DFT results

At the HSE level, NaNdS2 (R-3m) (remark: 4f levels left out) shows a computed minimum direct band gap of 3.72 eV.

At the HSE level, CsK4SbTe (P4/mmm) shows a computed minimum direct band gap of 1.25 eV.

According to HSE, Zn2P2S6 (C2/m) has a computed minimum direct band gap of 3.58 eV.

At the HSE level, Mn3SeS2 (Cmcm) shows a computed minimum direct band gap of 2.87 eV and a mass per unit volume of 4.62 g/cc.

At the HSE level, CsGeIBr2 (Amm2) shows a computed minimum direct band gap of 1.15 eV and a computed electronic band gap E_g with SOC included of 1.09 eV.

At the HSEsol level, ZnInGaS4 (P3m1) shows a computed minimum direct band gap of 0.75 eV, a mass per unit volume of 4.27 g/cc and an energy relative to competing phases of 85 meV/atom.

At the HSE level, KScHfO4 (Pmma) shows a computed minimum direct band gap of 6.04 eV.

At the HSE level, LiLuO2 (R-3m) shows a computed minimum direct band gap of 6.30 eV.

According to HSE, Li2CuAs (F-43m) has a computed minimum direct band gap of 1.45 eV.

At the HSE level, SbBrF2 (Pmn21) shows a computed minimum direct band gap of 5.11 eV.

According to HSE, CsKAs3 (Fmmm) has a computed minimum direct band gap of 0.88 eV.

According to HSE, LiNO3 (R-3c) has a computed minimum direct band gap of 5.58 eV.

According to HSE, MgGa2S4 (R-3m) has a computed minimum direct band gap of 2.29 eV.

At the HSE level, SbF3 (R3m) shows a computed minimum direct band gap of 6.93 eV.

At the HSE level, Cs2K4HgS3 (R3m) shows a computed minimum direct band gap of 1.88 eV.

At the r2SCAN+rVV10 level, Tl2CN2 (P-3m1) shows a computed minimum direct band gap of 2.08 eV.

According to r2SCAN+rVV10, K2HfP2 (Ibam) has a computed minimum direct band gap of 1.15 eV.

According to HSE, CsSc(SO4)2 (P-3) has a computed minimum direct band gap of 6.88 eV.

According to r2SCAN+rVV10, LiBa2(HF2)F4 (Amm2) has a computed minimum direct band gap of 6.97 eV.

According to HSE, ZnAl2Se4 (Fd-3m) has a computed minimum direct band gap of 2.58 eV. Experiment gives ZnAl2Se4 (I-4) a band gap of 3.68 eV (single crystal, 10 K, direct, from A exciton series limit, E||c, excitonic reflection spectra).

At the HSE level, BiTeI (F-43m) shows a computed minimum direct band gap of 2.35 eV. When BiTeI (P-3m1) is measured, the band gap is 0.38 eV.

According to PBE0, KCaF3 (Pm-3m) has a computed minimum direct band gap of 9.23 eV, a mass per unit volume of 2.58 g/cc and an energy relative to competing phases of 26 meV/atom. Experimentally, KCaF3 (Pnma) has a band gap of 10.86 eV and a density of 2.67 g/cm³ (single crystal, laser host, lightly Yb-doped).

At the HSE level, RbGeAs (P63mc) shows a computed minimum direct band gap of 0.67 eV.

At the r²SCAN level, CrGeO3(OH) (Pm) shows a computed minimum direct band gap of 2.60 eV.

At the HSE level, TlLaTe2 (R-3m) shows a computed minimum direct band gap of 2.19 eV.

At the HSE level, LaBr3(ClO2)2 (P-1) shows a computed minimum direct band gap of 2.33 eV.

At the r²SCAN level, Na2S2 (Cmce) shows a computed minimum direct band gap of 2.26 eV.

At the HSE level, Ca3Al2As4 (C2/c) shows a computed minimum direct band gap of 1.73 eV.

At the r²SCAN level, LiMgF3 (Pna21) shows a computed minimum direct band gap of 8.55 eV.

At the HSE06+D3 level, CsNaO (P4/nmm) shows a computed minimum direct band gap of 3.95 eV, a mass per unit volume of 4.92 g/cc and an energy relative to competing phases of -1 meV/atom.

At the HSE level, layered alpha-LiAlO2 shows a computed minimum direct band gap of 8.57 eV and a mass per unit volume of 3.43 g/cc. As measured, it has a density of 3.401 g/cm³ (α).

At the HSE level, LiAlSiS4 (Pc) shows a computed minimum direct band gap of 4.66 eV.